DFT results

With r²SCAN + spin-orbit coupling, we obtain for Cs2TcBrCl5 in I4mm a magnetic anisotropy constant of -0.26 MJ/m³ and a magnetic anisotropy energy of -0.44 meV per magnetic atom.
With r²SCAN + spin-orbit coupling, we obtain for ZrTi4Fe5 intermetallic in P4/mmm a magnetic anisotropy constant of 0.14 MJ/m³, a magnetic anisotropy energy of 0.024 meV per magnetic atom, a magnetic anisotropy field of 1.4 T, a magnetic hardness parameter of 1.74, a bound on the energy product of 11 kJ/m³ and a spin magnetisation of 0.24 T.
With r²SCAN + spin-orbit coupling, we obtain for MnAu8Zn2 intermetallic in C2/m a magnetic anisotropy constant of 0.28 MJ/m³, a magnetic anisotropy energy of 0.32 meV per magnetic atom, a magnetic anisotropy field of 2.4 T, a magnetic hardness parameter of 2.05, a bound on the energy product of 16 kJ/m³ and a spin magnetisation of 0.29 T.
With r²SCAN + spin-orbit coupling, we obtain for V5Ga3 intermetallic in I4/mcm a magnetic anisotropy constant of 0.18 MJ/m³ and a magnetic anisotropy energy of 0.031 meV per magnetic atom.
With r²SCAN + spin-orbit coupling, we obtain for RaCrF4 (radium chromium fluoride) in I4/mcm a magnetic anisotropy constant of -0.27 MJ/m³ and a magnetic anisotropy energy of -0.18 meV per magnetic atom.
Calculations on Co6Ge2B in Amm2 with r²SCAN + spin-orbit coupling yield a magnetic anisotropy constant of 0.10 MJ/m³ and a magnetic anisotropy energy of 0.010 meV per magnetic atom.
Calculations on Ti3RuSe6 in R-3 with r²SCAN + spin-orbit coupling yield a magnetic anisotropy constant of 0.021 MJ/m³ and a magnetic anisotropy energy of 0.0085 meV per magnetic atom.
With r²SCAN + spin-orbit coupling, we obtain for Al2CoFeIr2Zr2 in P-4m2 a magnetic anisotropy constant of 0.45 MJ/m³ and a magnetic anisotropy energy of 0.34 meV per magnetic atom.
Calculations on Hf5MnSn2 intermetallic in I4/mcm with r²SCAN + spin-orbit coupling yield a magnetic anisotropy constant of -1.78 MJ/m³ and a magnetic anisotropy energy of -1.9 meV per magnetic atom.
With r²SCAN + spin-orbit coupling, we obtain for FePd2Pt2 in I4/mmm a magnetic anisotropy constant of 7.11 MJ/m³ and a magnetic anisotropy energy of 3.2 meV per magnetic atom.
Calculations on Ti2CrIr5 intermetallic in Pbam with r²SCAN + spin-orbit coupling yield a magnetic anisotropy constant of 0.13 MJ/m³, a magnetic anisotropy energy of 0.096 meV per magnetic atom and a spin magnetisation of 0.30 T.
With r²SCAN + spin-orbit coupling, we obtain for Sn2VF6 (tin vanadium fluoride) in C2/m a magnetic anisotropy constant of 0.042 MJ/m³ and a magnetic anisotropy energy of 0.034 meV per magnetic atom.
Calculations on Cr2Mn3Ga intermetallic in P4/mmm with r²SCAN + spin-orbit coupling yield a magnetic anisotropy constant of 0.10 MJ/m³, a magnetic anisotropy energy of 0.011 meV per magnetic atom, a magnetic anisotropy field of 0.40 T, a magnetic hardness parameter of 0.55, a bound on the energy product of 86 kJ/m³ and a spin magnetisation of 0.66 T.
With r²SCAN + spin-orbit coupling, we obtain for Fe4GaGe3 (iron gallium germanide) in R3 a magnetic anisotropy constant of 0.50 MJ/m³, a magnetic anisotropy energy of 0.081 meV per magnetic atom, a magnetic anisotropy field of 1.5 T, a magnetic hardness parameter of 0.92, a bound on the energy product of 147 kJ/m³ and a spin magnetisation of 0.86 T.
With r²SCAN + spin-orbit coupling, we obtain for Zr4CoZn intermetallic in P4/mcc a magnetic anisotropy constant of -0.30 MJ/m³, a magnetic anisotropy energy of -0.22 meV per magnetic atom and a spin magnetisation of 0.05 T.
With r²SCAN + spin-orbit coupling, we obtain for LaCrAl5 in P4/mmm a magnetic anisotropy constant of 0.20 MJ/m³ and a magnetic anisotropy energy of 0.17 meV per magnetic atom.
With r²SCAN + spin-orbit coupling, we obtain for MnRhGa2 intermetallic in P4/mmm a magnetic anisotropy constant of 0.86 MJ/m³, a magnetic anisotropy energy of 0.30 meV per magnetic atom, a magnetic anisotropy field of 3.6 T, a magnetic hardness parameter of 1.75, a bound on the energy product of 70 kJ/m³ and a spin magnetisation of 0.60 T.
With r²SCAN + spin-orbit coupling, we obtain for MnFeN2 (manganese iron nitride) in R3m a magnetic anisotropy constant of 0.48 MJ/m³ and a magnetic anisotropy energy of 0.064 meV per magnetic atom.
With r²SCAN + spin-orbit coupling, we obtain for Rb2NiCo2S4 (rubidium nickel cobalt sulfide) in Fmmm a magnetic anisotropy constant of 0.075 MJ/m³ and a magnetic anisotropy energy of 0.047 meV per magnetic atom.
Calculations on C14 Co2Ta with r²SCAN + spin-orbit coupling yield a magnetic anisotropy constant of -2.04 MJ/m³, a magnetic anisotropy energy of -0.25 meV per magnetic atom and a spin magnetisation of 0.96 T.
With r²SCAN + spin-orbit coupling, we obtain for CoIr8 in I4/mmm a magnetic anisotropy constant of 2.96 MJ/m³ and a magnetic anisotropy energy of 2.3 meV per magnetic atom.
Calculations on CaCoGa2 intermetallic in Cmcm with r²SCAN + spin-orbit coupling yield a magnetic anisotropy constant of 0.28 MJ/m³.
With r²SCAN + spin-orbit coupling, we obtain for V4FeRh intermetallic in P4/mmm a magnetic anisotropy constant of -0.29 MJ/m³, a magnetic anisotropy energy of -0.029 meV per magnetic atom and a spin magnetisation of 0.17 T.
Calculations on ZnVP2O7 in P-1 with r²SCAN + spin-orbit coupling yield a magnetic anisotropy constant of 0.020 MJ/m³ and a magnetic anisotropy energy of 0.015 meV per magnetic atom.
Calculations on Ni5Ir2Zn in Fmm2 with r²SCAN + spin-orbit coupling yield a magnetic anisotropy constant of 1.75 MJ/m³, a magnetic anisotropy energy of 0.15 meV per magnetic atom, a magnetic anisotropy field of 9.5 T, a magnetic hardness parameter of 3.20, a bound on the energy product of 43 kJ/m³ and a spin magnetisation of 0.46 T.
With r²SCAN + spin-orbit coupling, we obtain for Sc4Co3Pd intermetallic in P4/mmm a magnetic anisotropy constant of -0.062 MJ/m³, a magnetic anisotropy energy of -0.017 meV per magnetic atom and a spin magnetisation of 0.12 T.
Calculations on LaFe2B2 (lanthanum iron boride) in I4/mmm with r²SCAN + spin-orbit coupling yield a magnetic anisotropy constant of 1.31 MJ/m³ and a magnetic anisotropy energy of 0.28 meV per magnetic atom.
Calculations on ZrCoIrAl intermetallic in F-43m with r²SCAN + spin-orbit coupling yield a magnetic anisotropy constant of -1.73 MJ/m³ and a magnetic anisotropy energy of -0.65 meV per magnetic atom.
Calculations on Al2IrMn2PtTi2 in P-4m2 with r²SCAN + spin-orbit coupling yield a magnetic anisotropy constant of 2.11 MJ/m³ and a magnetic anisotropy energy of 1.5 meV per magnetic atom.
Calculations on K3Mn2F7 (potassium manganese fluoride) in I4/mmm with r²SCAN + spin-orbit coupling yield a magnetic anisotropy constant of 0.032 MJ/m³ and a magnetic anisotropy energy of 0.019 meV per magnetic atom.
With r²SCAN + spin-orbit coupling, we obtain for CrAl2 in Cmcm a magnetic anisotropy constant of 0.19 MJ/m³ and a magnetic anisotropy energy of 0.050 meV per magnetic atom.
With r²SCAN + spin-orbit coupling, we obtain for Fe3Se4 (triiron tetraselenide) in C2/m a magnetic anisotropy constant of 0.65 MJ/m³ and a magnetic anisotropy energy of 0.19 meV per magnetic atom.